DFT results

r²SCAN+rVV10 shifted to the HSE06 gap predicts that HgCu2SiTe3S in No. 8 has a computed absorption threshold measured from the band-gap energy of 0.20 eV, a direct absorption onset at α = 10 μm⁻¹ of 1.95 eV, a direct absorption coefficient at 589 nm of 15 per μm and an ideal PCE at 0.5 μm absorber thickness (direct transitions only) of 22.8 %.

r²SCAN+rVV10 shifted to the HSE06 gap predicts that AuRbBr4 in No. 14 has a computed absorption threshold measured from the band-gap energy of 0.12 eV, a direct absorption onset at α = 10 μm⁻¹ of 2.62 eV, a direct absorption coefficient at 589 nm of 0.00 per μm and an ideal PCE at 0.5 μm absorber thickness (direct transitions only) of 11.0 %.

r²SCAN shifted to the HSE06 gap gives Ir3PaBa4O12 in No. 166 a computed absorption threshold measured from the band-gap energy of 0.22 eV, a direct absorption onset at α = 10 μm⁻¹ of 2.14 eV and an ideal PCE at 0.5 μm absorber thickness (direct transitions only) of 20.5 %.

r²SCAN+rVV10 shifted to the HSE06 gap gives NpRh2K2Se6 in No. 12 a computed absorption threshold measured from the band-gap energy of 0.21 eV, a direct absorption onset at α = 10 μm⁻¹ of 2.07 eV, a direct absorption coefficient at 589 nm of 12 per μm and an ideal PCE at 0.5 μm absorber thickness (direct transitions only) of 22.3 %.

r²SCAN shifted to the HSE06 gap predicts that Bi2Rh2NbY in No. 31 has a computed absorption threshold measured from the band-gap energy of 0.47 eV, a direct absorption onset at α = 10 μm⁻¹ of 1.71 eV, a direct absorption coefficient at 589 nm of 38 per μm and an ideal PCE at 0.5 μm absorber thickness (direct transitions only) of 20.5 %.

r²SCAN+rVV10 shifted to the HSE06 gap predicts that Rb3GePSe7 in No. 2 has a computed absorption threshold measured from the band-gap energy of 0.11 eV, a direct absorption onset at α = 10 μm⁻¹ of 3.06 eV, a direct absorption coefficient at 589 nm of 0.00 per μm and an ideal PCE at 0.5 μm absorber thickness (direct transitions only) of 10.2 %.

r²SCAN+U shifted to the HSE06 gap predicts that MoGa2NiO6 in No. 15 has a computed absorption threshold measured from the band-gap energy of 0.17 eV, a direct absorption onset at α = 10 μm⁻¹ of 3.29 eV, a direct absorption coefficient at 589 nm of 0.13 per μm and an ideal PCE at 0.5 μm absorber thickness (direct transitions only) of 9.9 %.

r²SCAN shifted to the HSE06 gap gives Cu2TeSe3 in Cc a computed absorption threshold measured from the band-gap energy of 0.40 eV, a direct absorption onset at α = 10 μm⁻¹ of 1.62 eV, a direct absorption coefficient at 589 nm of 38 per μm and an ideal PCE at 0.5 μm absorber thickness (direct transitions only) of 21.1 %.

r²SCAN+rVV10 shifted to the HSE06 gap predicts that PtSnS4 in C2/m has a computed absorption threshold measured from the band-gap energy of 0.43 eV, a direct absorption onset at α = 10 μm⁻¹ of 2.42 eV, a direct absorption coefficient at 589 nm of 0.00 per μm and an ideal PCE at 0.5 μm absorber thickness (direct transitions only) of 11.6 %.

r²SCAN+rVV10 shifted to the HSE06 gap predicts that Sc2Cs2TeSe3 in No. 156 has a computed absorption threshold measured from the band-gap energy of 0.96 eV, a direct absorption onset at α = 10 μm⁻¹ of 2.59 eV, a direct absorption coefficient at 589 nm of 0.0076 per μm and an ideal PCE at 0.5 μm absorber thickness (direct transitions only) of 8.5 %.

r²SCAN shifted to the HSE06 gap predicts that AuOCl in No. 148 has a computed absorption threshold measured from the band-gap energy of 0.13 eV, a direct absorption onset at α = 10 μm⁻¹ of 2.93 eV, a direct absorption coefficient at 589 nm of 0.00 per μm and an ideal PCE at 0.5 μm absorber thickness (direct transitions only) of 11.7 %.

r²SCAN+rVV10 shifted to the HSE06 gap predicts that VKRbSeS2 in No. 12 has a computed absorption threshold measured from the band-gap energy of 0.16 eV, a direct absorption onset at α = 10 μm⁻¹ of 3.33 eV, a direct absorption coefficient at 589 nm of 0.00 per μm and an ideal PCE at 0.5 μm absorber thickness (direct transitions only) of 14.5 %.

r²SCAN shifted to the HSE06 gap predicts that Na2AgAlAs2 in Ibam has a computed absorption threshold measured from the band-gap energy of 0.25 eV, a direct absorption onset at α = 10 μm⁻¹ of 2.30 eV, a direct absorption coefficient at 589 nm of 4.9 per μm and an ideal PCE at 0.5 μm absorber thickness (direct transitions only) of 26.2 %.

r²SCAN shifted to the HSE06 gap gives Be3ErP3 in No. 148 (remark: 4f levels left out) a computed absorption threshold measured from the band-gap energy of 0.92 eV, a direct absorption onset at α = 10 μm⁻¹ of 2.29 eV, a direct absorption coefficient at 589 nm of 6.3 per μm and an ideal PCE at 0.5 μm absorber thickness (direct transitions only) of 10.9 %.

r²SCAN shifted to the HSE06 gap predicts that Ba9Ta2N12 in No. 2 has a computed absorption threshold measured from the band-gap energy of 0.11 eV, a direct absorption onset at α = 10 μm⁻¹ of 2.50 eV, a direct absorption coefficient at 589 nm of 0.00 per μm and an ideal PCE at 0.5 μm absorber thickness (direct transitions only) of 16.1 %.

r²SCAN shifted to the HSE06 gap gives IrNa6O6 in No. 148 a computed absorption threshold measured from the band-gap energy of 0.05 eV, a direct absorption onset at α = 10 μm⁻¹ of 2.51 eV, a direct absorption coefficient at 589 nm of 0.00 per μm and an ideal PCE at 0.5 μm absorber thickness (direct transitions only) of 11.4 %.

r²SCAN+U+rVV10 shifted to the HSE06 gap gives VCs2Br2Cl4 in No. 139 a computed absorption threshold measured from the band-gap energy of 0.41 eV, a direct absorption onset at α = 10 μm⁻¹ of 2.71 eV, a direct absorption coefficient at 589 nm of 0.00 per μm and an ideal PCE at 0.5 μm absorber thickness (direct transitions only) of 12.3 %.

r²SCAN+rVV10 shifted to the HSE06 gap predicts that Ba3Sc2Bi4 in C2/m has a computed absorption threshold measured from the band-gap energy of 0.17 eV, a direct absorption onset at α = 10 μm⁻¹ of 1.35 eV, a direct absorption coefficient at 589 nm of 30 per μm and an ideal PCE at 0.5 μm absorber thickness (direct transitions only) of 21.4 %.

r²SCAN shifted to the HSE06 gap + spin-orbit coupling gives BiSF in No. 156 a computed absorption threshold measured from the band-gap energy of 0.01 eV, a direct absorption onset at α = 10 μm⁻¹ of 2.59 eV, a direct absorption coefficient at 589 nm of 4.2 per μm and an ideal PCE at 0.5 μm absorber thickness (direct transitions only) of 29.7 %.

r²SCAN shifted to the HSE06 gap predicts that RuPSe in No. 14 has a computed absorption threshold measured from the band-gap energy of 0.74 eV, a direct absorption onset at α = 10 μm⁻¹ of 1.66 eV, a direct absorption coefficient at 589 nm of 18 per μm and an ideal PCE at 0.5 μm absorber thickness (direct transitions only) of 13.0 %.

r²SCAN shifted to the HSE06 gap gives V2Eu3O8 in No. 5 a computed absorption threshold measured from the band-gap energy of 0.01 eV, a direct absorption onset at α = 10 μm⁻¹ of 1.46 eV, a direct absorption coefficient at 589 nm of 55 per μm and an ideal PCE at 0.5 μm absorber thickness (direct transitions only) of 29.4 %.

r²SCAN+rVV10 shifted to the HSE06 gap predicts that VCrRb2S4 in No. 15 has a computed absorption threshold measured from the band-gap energy of 0.02 eV, a direct absorption onset at α = 10 μm⁻¹ of 1.84 eV, a direct absorption coefficient at 589 nm of 3.2 per μm and an ideal PCE at 0.5 μm absorber thickness (direct transitions only) of 27.0 %.

r²SCAN+rVV10 shifted to the HSE06 gap gives MnAg2SiSe4 in No. 121 a computed absorption threshold measured from the band-gap energy of 0.05 eV, a direct absorption onset at α = 10 μm⁻¹ of 2.89 eV, a direct absorption coefficient at 589 nm of 3.3 per μm and an ideal PCE at 0.5 μm absorber thickness (direct transitions only) of 23.6 %.

r²SCAN+rVV10 shifted to the HSE06 gap predicts that TiNiRb2S4 in No. 2 has a computed absorption threshold measured from the band-gap energy of 0.06 eV, a direct absorption onset at α = 10 μm⁻¹ of 2.69 eV, a direct absorption coefficient at 589 nm of 0.00 per μm and an ideal PCE at 0.5 μm absorber thickness (direct transitions only) of 9.9 %.

r²SCAN+rVV10 shifted to the HSE06 gap gives VCuAg2Te4 in No. 111 a computed absorption threshold measured from the band-gap energy of 0.44 eV, a direct absorption onset at α = 10 μm⁻¹ of 1.67 eV, a direct absorption coefficient at 589 nm of 41 per μm and an ideal PCE at 0.5 μm absorber thickness (direct transitions only) of 21.2 %.

r²SCAN+rVV10 shifted to the HSE06 gap predicts that Al2GeTe in I-42d has a computed absorption threshold measured from the band-gap energy of 0.81 eV, a direct absorption onset at α = 10 μm⁻¹ of 2.80 eV, a direct absorption coefficient at 589 nm of 0.018 per μm and an ideal PCE at 0.5 μm absorber thickness (direct transitions only) of 9.0 %.

r²SCAN+rVV10 shifted to the HSE06 gap gives ScBa3P3 in No. 62 a computed absorption threshold measured from the band-gap energy of 0.09 eV, a direct absorption onset at α = 10 μm⁻¹ of 2.12 eV, a direct absorption coefficient at 589 nm of 9.1 per μm and an ideal PCE at 0.5 μm absorber thickness (direct transitions only) of 25.9 %.

r²SCAN shifted to the HSE06 gap gives Ca3N2 in R-3c a computed absorption threshold measured from the band-gap energy of 0.14 eV, a direct absorption onset at α = 10 μm⁻¹ of 2.77 eV, a direct absorption coefficient at 589 nm of 4.1 per μm and an ideal PCE at 0.5 μm absorber thickness (direct transitions only) of 23.4 %.

r²SCAN+rVV10 shifted to the HSE06 gap gives InMnAgTe3 in No. 8 a computed absorption threshold measured from the band-gap energy of 0.17 eV, a direct absorption onset at α = 10 μm⁻¹ of 2.11 eV, a direct absorption coefficient at 589 nm of 9.7 per μm and an ideal PCE at 0.5 μm absorber thickness (direct transitions only) of 29.2 %.

r²SCAN+rVV10 shifted to the HSE06 gap gives ReAg2Br6 in No. 148 a computed absorption threshold measured from the band-gap energy of 0.08 eV, a direct absorption onset at α = 10 μm⁻¹ of 2.59 eV, a direct absorption coefficient at 589 nm of 0.00 per μm and an ideal PCE at 0.5 μm absorber thickness (direct transitions only) of 13.7 %.

r²SCAN+rVV10 shifted to the HSE06 gap gives ZrGeTe3Se in No. 36 a computed absorption threshold measured from the band-gap energy of 0.21 eV, a direct absorption onset at α = 10 μm⁻¹ of 1.55 eV, a direct absorption coefficient at 589 nm of 17 per μm and an ideal PCE at 0.5 μm absorber thickness (direct transitions only) of 25.2 %.

r²SCAN shifted to the HSE06 gap gives Gd3(BO3)S3 in P-1 a computed absorption threshold measured from the band-gap energy of 0.49 eV, a direct absorption onset at α = 10 μm⁻¹ of 3.68 eV, a direct absorption coefficient at 589 nm of 0.00 per μm and an ideal PCE at 0.5 μm absorber thickness (direct transitions only) of 6.5 %.